First-principles data

r²SCAN gives CaLa2Ag (Immm, orthorhombic) a unit-cell volume (8 atoms) of 257.3 Å³.